Simulation summary

[DFT-r2SCAN] ZrO2 (I4/mmm): density ρ = 4.60 g/cm³, decomposition energy (negative if stable) = 162 meV atom⁻¹, cohesive energy Ec = 7.37 eV/atom; vs experiment: ZrO2 (monoclinic, P21/c): cohesive energy 7.63 eV per atom (atomization enthalpy at 298 K, thermochemical cycle); ZrO2 (phase not stated): density 5.89 g/cm³
[DFT-r2SCAN] PtMg₃ (Pm-3m): density ρ = 6.337 g/cm³, average nearest-neighbor distance = 2.917 Å, unit-cell parameter a = 4.126 Å, average distance between Mg and its 12 nearest neighbours = 2.917 Å
[DFT-r2SCAN] ZrW2NbC4 (C2/m): density ρ = 11.12 g/cm³, average nearest-neighbor distance = 2.179 Å, unit-cell parameter a = 10.43 Å, lattice constant b = 3.149 Å, length of lattice vector c = 5.528 Å, angle between the a and c axes of the conventional cell = 99.48 deg
[DFT-r2SCAN] Sc2TiO5 (Cmc21): density ρ = 3.62 g/cm³, cohesive energy Ec = 7.03 eV/atom
[DFT-r2SCAN] Al₄N₂PAs (Cm): density ρ = 3.255 g/cm³, average nearest-neighbor distance = 2.033 Å, unit-cell parameter a = 13.13 Å, lattice constant b = 3.494 Å, length of lattice vector c = 6.065 Å, angle between the a and c axes of the conventional cell = 117.5 deg
[r2SCAN+rVV10] amorphous Si54Al24Y22 oxynitride with 5% N (remark: a learned potential made the glass): density ρ = 3.16 g/cm³
[DFT-r2SCAN] ZnBe2Te3 (Cc): density ρ = 5.26 g/cm³, decomposition energy (negative if stable) = 9 meV atom⁻¹, cohesive energy Ec = 3.13 eV/atom
[DFT-r2SCAN] NaSn₂I₄Br (Cmcm): density ρ = 4.08 g/cm³, decomposition energy (negative if stable) = 67 meV atom⁻¹, cohesive energy Ec = 2.53 eV/atom
[DFT-r2SCAN] ordered PbGe₀.₇₅Sn₀.₂₅ (P3m1): density ρ = 7.215 g/cm³, average nearest-neighbor distance = 2.725 Å, unit-cell parameter a = 4.502 Å, length of lattice vector c = 15.28 Å, mean distance between the lead site and the 4 closest atoms = 2.881 Å
[r2SCAN+rVV10] glassy Si₀.₈₂Al₀.₁₈O₀.₃₆₂N₁.₀₃₂ (remark: a learned potential made the glass): density ρ = 2.942 g/cm³, Young's modulus = 204.988 GPa, average coordination number of the cations = 4.028, average bond length d_avg = 1.747 Å, per-atom formation energy = -1.558 eV/atom
[DFT-r2SCAN] Ti₃VCo₂ (P4/mmm): density ρ = 6.18 g/cm³
[r2SCAN+D4] Ta₄Se₉ (R3m): density ρ = 6.93 g/cm³
[DFT-r2SCAN] MgGeP2 (I-42d): density ρ = 2.99 g/cm³, decomposition energy (negative if stable) = 5 meV atom⁻¹, cohesive energy Ec = 3.50 eV/atom; vs experiment: MgGeP2 (sphalerite, F-43m): density 2.92 g/cm³ (298 K, X-ray)
[r2SCAN+rVV10] amorphous Al54La46 oxynitride with 20% N (remark: a learned potential made the glass): density ρ = 4.922 g/cm³, Young's modulus = 100.517 GPa, average coordination number of the cations = 5.312, average bond length d_avg = 2.223 Å, per-atom formation energy = -3.024 eV/atom
[r2SCAN+rVV10] glassy (SiO₂)₀.₇₉₅(B₂O₃)₀.₁₇₅(Al₂O₃)₀.₀₃ (remark: a learned potential made the glass): density ρ = 2.149 g/cm³, Young's modulus = 49.155 GPa, average coordination number of the cations = 3.711, average bond length d_avg = 1.564 Å, per-atom formation energy = -2.867 eV/atom
[DFT-r2SCAN] melt-quenched amorphous Fe₇₀Co₁₀B₂₀ (at.%) (remark: a learned potential made the glass): density ρ = 7.47 g/cm³
[DFT-r2SCAN] GeRu₂O₅ (P6₃/mmc): density ρ = 6.58 g/cm³, decomposition energy (negative if stable) = 314 meV atom⁻¹, cohesive energy Ec = 4.87 eV/atom, density of states at the Fermi level = 0.19 per eV per atom
[r2SCAN+U] Mg₂CoO₄ (Imma): density ρ = 4.05 g/cm³, decomposition energy (negative if stable) = 77 meV atom⁻¹
[DFT-r2SCAN] Ba₂RhPd₃In₄ (P-4m2) (remark: elastically unstable): density ρ = 7.87 g/cm³
[DFT-PBEsol] HfV2H4 (I41/a): density ρ = 8.48 g/cm³, decomposition energy (negative if stable) = 10 meV atom⁻¹, density of states at the Fermi level = 0.50 per eV per atom
[DFT-r2SCAN] SrAu₂Al₂ (I4/mmm): density ρ = 8.29 g/cm³, decomposition energy (negative if stable) = -18 meV atom⁻¹, cohesive energy Ec = 3.87 eV/atom, density of states at the Fermi level = 0.49 per eV per atom
[DFT-r2SCAN] CsK4Ba (P-3m1): density ρ = 1.46 g/cm³, decomposition energy (negative if stable) = 43 meV atom⁻¹, cohesive energy Ec = 0.98 eV/atom, density of states at the Fermi level = 1.02 per eV per atom
[DFT-r2SCAN] NaBaMnRuO₆ (F-43m): density ρ = 5.95 g/cm³, decomposition energy (negative if stable) = 126 meV atom⁻¹, cohesive energy Ec = 4.86 eV/atom
[DFT-r2SCAN] Ag₄CuF₅ (I4/m): density ρ = 6.97 g/cm³
[DFT-PBEsol] CaN₄ (I4₁/amd): density ρ = 2.03 g/cm³, decomposition energy (negative if stable) = 48 meV atom⁻¹, density of states at the Fermi level = 0.41 per eV per atom
[DFT-r2SCAN] Sc₅Zr₇Ni₈Cu₄Sn₁₂ (Pm): density ρ = 7.19 g/cm³, decomposition energy (negative if stable) = 0 meV atom⁻¹, cohesive energy Ec = 4.92 eV/atom, density of states at the Fermi level = 0.13 per eV per atom
[r2SCAN+rVV10] SrCaNCl (Imma): density ρ = 3.56 g/cm³, decomposition energy (negative if stable) = 76 meV atom⁻¹, cohesive energy Ec = 4.31 eV/atom
[DFT-HSE06] Sr2YO3F (P4/nmm): density ρ = 4.594 g/cm³, average nearest-neighbor distance = 2.256 Å, unit-cell parameter a = 4.298 Å, length of lattice vector c = 12.96 Å, mean distance between the yttrium site and the 5 closest atoms = 2.171 Å
[DFT-r2SCAN] WRe₃C₂ (P3m1): density ρ = 18.07 g/cm³, decomposition energy (negative if stable) = 61 meV atom⁻¹, cohesive energy Ec = 7.68 eV/atom, density of states at the Fermi level = 0.33 per eV per atom
[DFT-r2SCAN] Sr(Ru₀.₇₅Sb₀.₂₅)₂O₆ (P-31m), chemically disordered alloy: density ρ = 5.23 g/cm³
[DFT-r2SCAN] CsLa₈Zn₄Si₃AsO₉ (P2₁/m): density ρ = 5.83 g/cm³, decomposition energy (negative if stable) = 36 meV atom⁻¹, cohesive energy Ec = 5.46 eV/atom
[DFT-r2SCAN] Au₆InSn (Pmmm): density ρ = 15.25 g/cm³, average nearest-neighbor distance = 2.790 Å